Calculated properties

Formula  Space group  Method  Result
Ba3Pt3Zn2  Cmcm, orthorhombic  r²SCAN  zz component of the Zn electric-field-gradient tensor in its principal axis system 9.29 ×10²¹ V/m²; quadrupole asymmetry parameter for zinc 0.21; magnitude of CQ(Zn) 27.4 MHz; frequency of the uppermost Zn NQR line 8.15 MHz
potassium selenate  Fddd, orthorhombic  r²SCAN  zz component of the K electric-field-gradient tensor in its principal axis system -1.95 ×10²¹ V/m²; quadrupole asymmetry parameter for potassium 0.62; magnitude of CQ(K) 2.84 MHz; frequency of the uppermost K NQR line 1.51 MHz; zz component of the Se electric-field-gradient tensor in its principal axis system 0.76 ×10²¹ V/m²; quadrupole asymmetry parameter for selenium 0.33
Ag3GeF8  C222, orthorhombic  r²SCAN  zz component of the Ge electric-field-gradient tensor in its principal axis system 4.61 ×10²¹ V/m²; quadrupole asymmetry parameter for germanium 0.18; magnitude of CQ(Ge) 21.8 MHz; frequency of the uppermost Ge NQR line 3.63 MHz
RbAlSiO4  P6_3, hexagonal  r²SCAN  zz component of the Rb electric-field-gradient tensor in its principal axis system -1.02 ×10²¹ V/m²; quadrupole asymmetry parameter for rubidium 0.00; magnitude of CQ(Rb) 3.29 MHz; frequency of the uppermost Rb NQR line 1.65 MHz; zz component of the Al electric-field-gradient tensor in its principal axis system 0.39 ×10²¹ V/m²; quadrupole asymmetry parameter for aluminum 0.00
TiCu4In  F-43m, cubic  r²SCAN  zz component of the Ti electric-field-gradient tensor in its principal axis system 0.85 ×10²¹ V/m²; quadrupole asymmetry parameter for titanium 0.00; magnitude of CQ(Ti) 5.09 MHz; frequency of the uppermost Ti NQR line 1.09 MHz; zz component of the Cu electric-field-gradient tensor in its principal axis system -5.57 ×10²¹ V/m²; quadrupole asymmetry parameter for copper 0.02
LaNbPt2Sn2  Pmn21  r²SCAN  zz component of the La electric-field-gradient tensor in its principal axis system -5.58 ×10²¹ V/m²; quadrupole asymmetry parameter for lanthanum 0.13; magnitude of CQ(La) 27.8 MHz; frequency of the uppermost La NQR line 5.94 MHz; zz component of the Nb electric-field-gradient tensor in its principal axis system 2.44 ×10²¹ V/m²; quadrupole asymmetry parameter for niobium 0.00
ZrTaC  P3m1  r²SCAN  zz component of the Zr electric-field-gradient tensor in its principal axis system -2.95 ×10²¹ V/m²; quadrupole asymmetry parameter for zirconium 0.00; magnitude of CQ(Zr) 12.5 MHz; frequency of the uppermost Zr NQR line 3.76 MHz; zz component of the Ta electric-field-gradient tensor in its principal axis system 0.31 ×10²¹ V/m²; quadrupole asymmetry parameter for tantalum 0.00
KLi2As  Pmmn  r²SCAN  zz component of the K electric-field-gradient tensor in its principal axis system 0.99 ×10²¹ V/m²; quadrupole asymmetry parameter for potassium 0.91; magnitude of CQ(K) 1.45 MHz; frequency of the uppermost K NQR line 0.817 MHz; zz component of the Li electric-field-gradient tensor in its principal axis system 0.30 ×10²¹ V/m²; quadrupole asymmetry parameter for lithium 0.02
Cs2Li2SiTe4  P-1, triclinic  r²SCAN+rVV10  zz component of the Si electric-field-gradient tensor in its principal axis system -1.60 ×10²¹ V/m²; quadrupole asymmetry parameter for silicon 0.58
C4H10CaN2O10  C2/c, monoclinic  r²SCAN+rVV10  zz component of the Ca electric-field-gradient tensor in its principal axis system 1.85 ×10²¹ V/m²; quadrupole asymmetry parameter for calcium 0.85; magnitude of CQ(Ca) 1.82 MHz; frequency of the uppermost Ca NQR line 0.360 MHz; zz component of the N electric-field-gradient tensor in its principal axis system 0.57 ×10²¹ V/m²; quadrupole asymmetry parameter for nitrogen 0.12
columbite manganese niobate  -  r²SCAN+U  zz component of the Mn electric-field-gradient tensor in its principal axis system 1.37 ×10²¹ V/m²; quadrupole asymmetry parameter for manganese 0.37; magnitude of CQ(Mn) 10.9 MHz; frequency of the uppermost Mn NQR line 3.19 MHz; zz component of the Nb electric-field-gradient tensor in its principal axis system 6.87 ×10²¹ V/m²; quadrupole asymmetry parameter for niobium 0.23
Y2CS  P6_3/mmc, hexagonal  r²SCAN  zz component of the Y electric-field-gradient tensor in its principal axis system 0.35 ×10²¹ V/m²; quadrupole asymmetry parameter for yttrium 0.00; zz component of the C electric-field-gradient tensor in its principal axis system 0.39 ×10²¹ V/m²; quadrupole asymmetry parameter for carbon 0.00; zz component of the S electric-field-gradient tensor in its principal axis system 1.56 ×10²¹ V/m²; quadrupole asymmetry parameter for sulfur 0.00
La3Ni2Sn4  C2/m  r²SCAN  zz component of the Ni electric-field-gradient tensor in its principal axis system 0.80 ×10²¹ V/m²; quadrupole asymmetry parameter for nickel 0.96; magnitude of CQ(Ni) 3.13 MHz; frequency of the uppermost Ni NQR line 1.79 MHz
CoPtCl6  C2/c  r²SCAN+U+rVV10  zz component of the Co electric-field-gradient tensor in its principal axis system 8.69 ×10²¹ V/m²; quadrupole asymmetry parameter for cobalt 0.23; magnitude of CQ(Co) 88.2 MHz; frequency of the uppermost Co NQR line 18.8 MHz
Mg14ZrBi  P-6m2, hexagonal  r²SCAN  zz component of the Zr electric-field-gradient tensor in its principal axis system -0.65 ×10²¹ V/m²; quadrupole asymmetry parameter for zirconium 0.00; magnitude of CQ(Zr) 2.78 MHz; frequency of the uppermost Zr NQR line 0.835 MHz; zz component of the Bi electric-field-gradient tensor in its principal axis system -10.0 ×10²¹ V/m²; quadrupole asymmetry parameter for bismuth 0.00
K2TlInCl4  P2/m  r²SCAN+rVV10  zz component of the Tl electric-field-gradient tensor in its principal axis system -1.57 ×10²¹ V/m²; quadrupole asymmetry parameter for thallium 0.03; zz component of the In electric-field-gradient tensor in its principal axis system -0.60 ×10²¹ V/m²; quadrupole asymmetry parameter for indium 0.00; magnitude of CQ(In) 11.1 MHz; frequency of the uppermost In NQR line 1.86 MHz
BaMg2P2  P-3m1, trigonal  r²SCAN+rVV10  zz component of the Ba electric-field-gradient tensor in its principal axis system -5.59 ×10²¹ V/m²; quadrupole asymmetry parameter for barium 0.00; magnitude of CQ(Ba) 31.9 MHz; frequency of the uppermost Ba NQR line 16.0 MHz; zz component of the Mg electric-field-gradient tensor in its principal axis system 0.099 ×10²¹ V/m²; quadrupole asymmetry parameter for magnesium 0.00
Zr5Al2C3  R-3m  r²SCAN  zz component of the Al electric-field-gradient tensor in its principal axis system -5.31 ×10²¹ V/m²; quadrupole asymmetry parameter for aluminum 0.00; magnitude of CQ(Al) 18.8 MHz; frequency of the uppermost Al NQR line 5.65 MHz
Na2CaPd2O6  C2/m, monoclinic  r²SCAN  zz component of the Na electric-field-gradient tensor in its principal axis system -1.19 ×10²¹ V/m²; quadrupole asymmetry parameter for sodium 0.67; magnitude of CQ(Na) 2.99 MHz; frequency of the uppermost Na NQR line 1.60 MHz; zz component of the Ca electric-field-gradient tensor in its principal axis system 3.62 ×10²¹ V/m²; quadrupole asymmetry parameter for calcium 0.06
Cs2U2S5  Cmce  r²SCAN+rVV10  zz component of the Cs electric-field-gradient tensor in its principal axis system -11.1 ×10²¹ V/m²; quadrupole asymmetry parameter for cesium 0.42; magnitude of CQ(Cs) 0.920 MHz; frequency of the uppermost Cs NQR line 0.193 MHz
LaFe2SiP  I4mm, tetragonal  r²SCAN  zz component of the Si electric-field-gradient tensor in its principal axis system 4.44 ×10²¹ V/m²; quadrupole asymmetry parameter for silicon 0.10; zz component of the P electric-field-gradient tensor in its principal axis system 5.03 ×10²¹ V/m²; quadrupole asymmetry parameter for phosphorus 0.17
LaTiRh2Al  I-4m2, tetragonal  r²SCAN  zz component of the La electric-field-gradient tensor in its principal axis system 4.61 ×10²¹ V/m²; quadrupole asymmetry parameter for lanthanum 0.00; magnitude of CQ(La) 22.9 MHz; frequency of the uppermost La NQR line 4.92 MHz; zz component of the Ti electric-field-gradient tensor in its principal axis system 2.34 ×10²¹ V/m²; quadrupole asymmetry parameter for titanium 0.00
SrAg2SnSe2S2  C2  r²SCAN+rVV10  zz component of the Ag electric-field-gradient tensor in its principal axis system -12.6 ×10²¹ V/m²; quadrupole asymmetry parameter for silver 0.81; zz component of the Sr electric-field-gradient tensor in its principal axis system -1.95 ×10²¹ V/m²; quadrupole asymmetry parameter for strontium 0.22; magnitude of CQ(Sr) 14.4 MHz; frequency of the uppermost Sr NQR line 2.39 MHz
Rb2CaSnBr6  P2_1/c, monoclinic  r²SCAN+rVV10  zz component of the Rb electric-field-gradient tensor in its principal axis system -1.33 ×10²¹ V/m²; quadrupole asymmetry parameter for rubidium 0.19; magnitude of CQ(Rb) 4.29 MHz; frequency of the uppermost Rb NQR line 2.16 MHz; zz component of the Ca electric-field-gradient tensor in its principal axis system 0.36 ×10²¹ V/m²; quadrupole asymmetry parameter for calcium 0.58